DFT results

Ni14TaSi [P4/mmm, No. 123]
functional: r2SCAN
total spin magnetic moment with spin-orbit coupling: 5.88 μB per formula unit

Ti4ZrTe8 [R-3m, No. 166]
functional: r2SCAN+rVV10
total spin magnetic moment with spin-orbit coupling: 2.66 μB per formula unit